First-principles data

We ran r2SCAN+U on RbK2Mn2F7 (I4/mmm) and found that its conventional cell volume is 384.0 Å³ and its number of atoms in the cell is 24.

When GeHfO4 (C2221) is calculated with HSE06, the unit-cell volume is 603.5 Å³ and the number of atoms in the cell is 24.

When Ag1 Au4 Sc5 (P4/mmm) is calculated with PBEsol, the cell volume V (10 atoms) is 190.2 Å³.

We ran LAK on zinc-blende Si0.5Ge0.5 and found that its conventional cell volume is 176.1 Å³ and its number of atoms in the cell is 8.

We ran r2SCAN on Ag2 Br1 H6 I1 N2 (Pm) and found that its volume of the conventional unit cell (12 atoms) is 183.8 Å³.

We ran SevenNet-0 (machine-learned potential) on Co1 Fe4 Mn2 (C2) (remark: doubtful: it relaxed to a cell whose proportions differ from the given one's by over 8%) and found that its cell volume V (Z = 2) is 151.5 Å³.

We ran PBE on Al3P2As (Cm) and found that its volume of the conventional unit cell is 522.4 Å³ and its number of atoms in the cell is 24.

We ran r2SCAN on ordered W0.5Mo0.5Co3 (P-6m2) and found that its unit cell volume is 90.91 Å³, its number of atoms in the cell is 8 and its volume per atom is 11.36 Å³.